First-principles data

According to HSE06+BSE, beryllium selenide (#164) has a binding energy of the lowest direct exciton of 0.552 eV and a refractive index at 589 nm with excitons of 2.498.